Simulation summary

Task: estimate the HSE12 result for SnHg$_3$S$_4$ [#215].
Answer: unit cell volume (8 atoms) 221.7 Å³ and volume per atom 27.71 Å³

Task: estimate the DFT-r2SCAN result for Zr3Mn2Co6GeSb4 [R3m].
Answer: unit cell volume (hexagonal axes, 48 atoms) 790.6 Å³ and volume per atom 16.47 Å³

Q: What does r2SCAN+rVV10 give for HfZrTi$_2$N$_4$ [#99]?
A: The unit cell volume (8 atoms) is 85.92 Å³.

Task: estimate the DFT-PBEsol result for Ta$_2$ZrMoP$_4$ [#156].
Answer: unit cell volume (Z = 1) 125.8 Å³ and volume per atom 15.72 Å³

Q: What does DFT-r2SCAN give for CaZnO$_2$ [#166]?
A: The unit cell volume (hexagonal axes, 12 atoms) is 138.5 Å³ and the volume per atom is 11.54 Å³.

Task: estimate the PET-MAD-S 1.6 (machine-learned potential) result for CuPt-type InAlP$_2$.
Answer: unit cell volume (hexagonal axes) 276.3 Å³ and number of formula units Z 3

Task: estimate the optB88-vdW result for GaAl$_2$B$_2$P$_5$ [#160].
Answer: unit cell volume (hexagonal axes) 513.3 Å³, number of formula units Z 3 and volume per atom 17.11 Å³

Q: What does DFT-PBEsol give for MgZr$_5$Zn$_4$ [#123]?
A: The unit cell volume is 185.0 Å³ and the number of formula units Z is 1.